PBEsol+DMFT gives Ti2CoPd3Ge3 in Amm2 a γ of 42.732 mJ/(mol K²). r2SCAN+rVV10 predicts that K3AgU2S6 in C2/m has a distance to the convex hull of 23 meV atom⁻¹, a crystal binding energy relative to isolated atoms of 4.58 eV atom⁻¹, an electronic density of states at the Fermi level N(E_F) of 0.15 per eV per atom, a γ_band of 4.2 mJ/(mol K²), a mass per unit volume of 4.84 g/cm^3 and a heat of formation with spin-orbit effects included of -1.546 eV atom⁻¹.